{"formula": "C8H20Cl4CuN2O4", "sg": "P21/c", "xc": "HSE06", "calculated minimum direct band gap [eV]": 3.32}
{"formula": "NbMnSb", "sg": "P4/nmm", "xc": "r²SCAN", "formation energy [eV/atom]": -0.25}
{"formula": "CaYCo2Si4", "sg": "Amm2", "xc": "r²SCAN", "Ca 3d contribution to N(EF) in states per eV per Ca atom": 0.35, "Y 4d contribution to N(EF) in states per eV per Y atom": 0.56, "Co 3d contribution to N(EF) in states per eV per Co atom": 0.82, "Si 3p contribution to N(EF) in states per eV per Si atom": 0.28}
{"formula": "Re(10-10)/1L PtSe2", "xc": "r²SCAN+rVV10", "remark": "the sheet didn't stay whole", "unrelaxed work of separation W_sep [J m-2]": 4.190, "interlayer distance [Å]": 1.802, "contact work function [eV]": 4.817, "shift of the vacuum level caused by the 2D overlayer [eV]": 0.459}
{"formula": "Co8RuS8", "sg": "Fm-3m", "xc": "r²SCAN", "unsigned quadrupole coupling constant (QCC) of Ru [MHz]": 6.00, "highest NQR transition frequency for Ru [MHz]": 1.73}
{"formula": "Mg6Ir2Au", "sg": "P-3m1", "xc": "r²SCAN", "stiffness coefficient c11 [GPa]": 170, "stiffness coefficient c12 [GPa]": 70.3, "stiffness coefficient c13 [GPa]": 39.3, "stiffness coefficient c33 [GPa]": 165, "stiffness coefficient c44 [GPa]": 17.4, "stiffness coefficient c14 [GPa]": -20.4}
{"formula": "BaCa5Mg6", "sg": "Cmmm", "xc": "r²SCAN", "absorptive part of the interband relative permittivity at 0.5 eV": 56, "absorptive part of the interband relative permittivity at 0.75 eV": 19, "absorptive part of the interband relative permittivity at 1 eV": 15, "absorptive part of the interband relative permittivity at 1.25 eV": 11, "absorptive part of the interband relative permittivity at 1.5 eV": 9.1, "absorptive part of the interband relative permittivity at 2 eV": 10}
{"formula": "Zr4GaGe7", "sg": "I-4m2", "xc": "r²SCAN", "bare Drude plasma energy [eV]": 2.90, "lowest bare plasma energy over all polarisations [eV]": 1.91, "energy of the lowest-lying plasmon [eV]": 17.61, "solar absorptivity of the opaque material [%]": 43, "visible light transmittance of a 10 nm film [%]": 15, "width of the hyperbolic region [eV]": 0.00}